Simulation summary

Sn2In3Mg8 (space group Cmmm) | r2SCAN | distance to the convex hull 64 meV/atom | cohesive energy E_c 2.24 eV atom⁻¹ | total DOS at the Fermi energy 0.25 per eV per atom | γ_band 7.5 mJ/(mol K²) | theoretical density 3.95 g/cc | heat of formation with spin-orbit effects included -0.131 eV atom⁻¹
GaSnS3 (space group P21) | r2SCAN+rVV10 | distance to the convex hull 95 meV/atom | cohesive energy E_c 3.73 eV atom⁻¹ | total DOS at the Fermi energy 0.20 per eV per atom | γ_band 2.30 mJ/(mol K²) | theoretical density 4.12 g/cc | heat of formation with spin-orbit effects included -0.578 eV atom⁻¹